r2SCAN+rVV10 run on Ba1 Na1 P1 S4 [P2₁/m] finished: theoretical band gap = 2.7 eV
BEEF-vdW run on Sc4TiMnCu6 [P-3m1] (remark: doubtful) finished: theoretical band gap = 0.0 eV
hybrid DFT (HSE06) run on O5 Sc2 Ti1 [Pnma] finished: theoretical band gap = 4.9 eV
hybrid DFT (HSE06) run on CaAlTaO5 [C2/c] finished: theoretical band gap = 5.6 eV
hybrid DFT (HSE06) run on F6 Fe1 Fr3 [Fm3̄m], (110) slab, 10.1 Å film finished: theoretical band gap = 4.9 eV
LAK run on Mo1 Pd1 S4 [P2₁/c] finished: theoretical band gap = 0.0 eV
DD-r2SCANH with spin-orbit coupling run on As5 Be1 Cu1 Si3 [P1] finished: theoretical band gap = 1.2 eV
HSEsol run on alpha-NaFeO2-type SrHfN₂ [R3̄m], +1% biaxial strain in the (0001) plane finished: theoretical band gap = 1.1 eV